DFT results

Calculations on SrSO4 (P6422) (at 300 K) with r²SCAN yield a frequency below which heat is carried in 100 nm grains (90%) of 144 cm-1.

Calculations on CuGaRhO₄ (P4₁22) (evaluated at temperature T = 600 K) with r²SCAN yield a frequency below which heat is carried in 100 nm grains (50%) of 56 cm-1 and a frequency below which heat is carried in 100 nm grains (90%) of 188 cm-1.